Computed values

Ti$_2$FeNiSb$_2$ in R3m, rhombohedral by r²SCAN -> K/μ 1.83, longitudinal sound velocity 5.85 km s⁻¹, speed of sound (transverse waves) 3.29 km s⁻¹, mean sound speed 3.66 km s⁻¹, Debye temperature 424 K, theoretical minimum κ$_L$ 1.0 W/m-K
Rb2KAl3F12 in R-3m by r²SCAN -> m*$_{DOS}$ (electrons) 0.54 m_e, electron effective density of states (Nc) at 300 K 9.9e+18 per cm³, energy separation to the next conduction band 2.52 eV, m$_h$ 18 m_e, DOS effective mass m*$_{DOS}$ (holes) 35 m_e, effective density of states in the valence band at 300 K 5.1e+21 per cm³
NiIrPt$_6$ in I4/mmm, tetragonal by r²SCAN -> volume per atom 14.7 Å3/atom
BiAsSe2S in C2/m by MS0 -> calculated bandgap energy 0.35 eV
Sc$_3$InYN$_5$ in Imm2, orthorhombic by r²SCAN -> heat of formation -1.65 eV/atom
lithium aluminum bromide (LiAlBr4) in P-42c, No. 112 by r²SCAN+rVV10 shifted to the HSE06 gap -> zero-frequency electronic refractive index 1.74, ε$_∞$ 3.01, index of refraction at 589 nm 1.76, long-wavelength birefringence 0.002, birefringence at a wavelength of 589 nm 0.001, Abbe's number 38
ZnSn$_2$Se$_4$ in C2, monoclinic by r²SCAN+rVV10 -> hole effective mass at 6° from the normal to the ab plane 0.21 m_e, hole mass along the b-axis 0.28 m_e, effective hole mass along a direction 6° from the a axis 0.80 m_e
PrRhGe$_3$ in I4mm, tetragonal by r²SCAN -> optical reflectivity R at 450 nm 53 %, optical reflectivity R at 550 nm 55 %, optical reflectivity R at 633 nm 60 %, optical reflectivity R at 650 nm 61 %
MgZn2Se3 in Cc, at 600 K by r²SCAN -> lattice thermal conductivity along the a axis within a single 100 nm grain 3.1 W/m-K, κ$_L$ along b in a single 100 nm grain 2.8 W/m-K, κ$_L$ ∥ c (within one 100 nm grain) 3.2 W/m-K
Co$_3$Pd$_5$ in P4/mmm, tetragonal, double counting: fixed, kelvin: 600 by PBEsol+DMFT at 600 K with a fixed double counting -> magnetic-ion character at the poorer band edge in DMFT, set to 0 if gapless or if a wide band determines the gap 0.00 %, average long-lived magnetic moment of the Co atoms from DMFT 1.90 Bohr magnetons
Be$_3$Zr in contact with amorphous HfO$_2$ by r²SCAN (remark: a learned potential made the glass; this method failed a lab check: effective work function on HfO₂) -> effective metal work function 3.60 eV
Zr2Ta2Cu in I4/mmm by GGA-PBEsol -> second-order elastic constant C$_{33}$ 157.4 GPa, second-order elastic constant C$_{44}$ 62.74 GPa, polarization-averaged intraband plasma energy 4.763 eV, in-plane Drude plasma frequency 5.216 eV, bare c-axis plasma frequency ω$_p$,c 3.693 eV, ρ × λ (directional average) 8.982 10⁻¹⁶ Ω m²
double perovskite Ca$_2$ScSbO$_6$, Mg dopant on a Sc site by r²SCAN with HSE06 band edges (remark: further charges may be stable) -> ZPL position for electron capture by a center of charge 0 4.69 eV, Franck-Condon shift d$_{FC}$ for capture of an electron by a center of charge 0 1.14 eV, average phonon energy ⟨ħω⟩ for electron trapping at a defect of charge 0 57 meV, lower bound on the electron–phonon coupling strength (Huang–Rhys S) for electron capture at defect charge 0 19.8, classical activation energy for non-radiative electron capture by a centre of charge 0 2.77 eV, photoluminescence peak energy for radiative recombination of a conduction-band electron with the defect in charge state 0 3.55 eV
Y2Pd2Sn in Immm by r²SCAN -> shear modulus 30.3 GPa, elastic modulus (E) 82.5 GPa, Poisson ratio 0.36, ρ 7.69 g/cm^3, bulk modulus (K) 98.3 GPa, A^U 0.93
NbMn$_3$B$_2$ in P6/mmm, hexagonal by r²SCAN -> volume per atom 10.8 Å3/atom
NdRhGe in Pnma, orthorhombic by r²SCAN -> number of electrons in occupied 4p states per Ge atom 2.8, germanium 4p band centre (filled states only, Fermi level at zero) -3.04 eV
SrLaF$_5$ in P4/mmm, tetragonal by GW (G0W0@PBEsol) -> calculated smallest direct gap 8.553 eV
Cs2LiAu3F12 in R-3 by r²SCAN -> E above hull 0.0 meV/atom, crystal binding energy relative to isolated atoms 3.27 eV/atom, ρ 5.90 g/cm^3, formation energy E$_f$ calculated with spin–orbit coupling (SOC) -1.974 eV/atom
La$_3$YSe$_6$ in P2$_1$/c, monoclinic, Se vacancy, site 4e at 0.26 0.68 0.08 by r²SCAN+rVV10 with HSE06 band edges -> (2+/+) level relative to the valence band maximum 1.65 eV, (2+/+) level's depth below the conduction band minimum 1.01 eV, (+/0) level relative to the valence band maximum 2.12 eV, (+/0) level's depth below the conduction band minimum 0.54 eV, (0/-) level relative to the valence band maximum 2.31 eV, (0/-) level's depth below the conduction band minimum 0.35 eV
HfTiSe$_2$Te$_2$ in P$\bar{3}$m1, trigonal, +1% uniaxial strain along [11-20] by HSE06+D3(BJ) -> calculated bandgap energy 0.00 eV
amorphous Si21S58Se21 by r²SCAN+rVV10 (remark: a learned potential made the glass) -> mass density 2.379 g/cm^3, elastic modulus (E) 9.127 GPa, mean coordination 2.420, average bond length 2.167 Å, energy of formation ΔE$_f$ -0.344 eV/atom
YSnVS$_5$ in C2/m, monoclinic by r²SCAN+rVV10 -> heat of formation -1.26 eV/atom
Tl2VHCl6 in P21/c by r²SCAN+U+rVV10 -> hydrogen electric field gradient (V$_{zz}$) 0.52 ×10²¹ V/m², EFG asymmetry parameter η at the H site 0.06, H NQCC (absolute value) 0.036 MHz, highest H NQR frequency 0.028 MHz
Ra$_3$CaPb$_2$O$_6$ in P$\bar{3}$m1, trigonal by r²SCAN -> heat of formation -2.31 eV/atom
InGaPSb in Pmm2 by r²SCAN+D4 -> calculated bandgap energy 0.29 eV
CdPSe3 on GeSe by r²SCAN+rVV10 -> binding energy E$_b$ 16.81 meV Å⁻², interlayer distance d 3.377 Å, interface dipole Δ -0.05 eV
Ga$_2$AlBP$_4$ in P3m1, trigonal, neutral Ga vacancy (site 1 of 2), 32-atom cell, from the pure elements by r²SCAN+rVV10 (remark: doubtful) -> E$_f$ 3.89 eV
Pd$_6$Cu$_5$Au in Cmmm, orthorhombic by r²SCAN -> heat of formation -0.10 eV/atom
Rh$_2$CoSn in I4/mmm, tetragonal by r²SCAN -> per-axis rms displacement of Rh atoms from equilibrium at 298 K 0.073 Å, per-axis rms displacement of Co atoms from equilibrium at 298 K 0.075 Å, per-axis rms displacement of Sn atoms from equilibrium at 298 K 0.070 Å
MgLaSb$_2$ in P4/nmm, tetragonal, neutral Sb vacancy (8-fold site), 64-atom cell, from the pure elements by r²SCAN -> E$_f$ 1.67 eV
FeGa$_2$Se$_2$S$_2$ in C2, monoclinic by r²SCAN -> bandgap pressure coefficient α$_P$ -12.1 meV/GPa, calculated volumetric deformation potential of the energy gap 0.54 eV, calculated V(∂E$_g$^dir/∂V) 0.39 eV, relative change in magnetic moment per unit volumetric strain, (dM/M)/(dV/V) 0.07, bulk modulus (K) 44.8 GPa
chopinite Mg$_3$(PO$_4$)$_2$ by r²SCAN shifted to the HSE06 gap -> threshold energy for direct absorption of 1 per micrometer 8.25 eV, calculated absorption threshold measured from the band-gap energy 0.95 eV, threshold energy for direct absorption of 10 per micrometer 8.94 eV, direct absorption coefficient at 589 nm 0.00 per μm, ideal PCE at 0.5 μm absorber thickness (direct transitions only) 0.0 %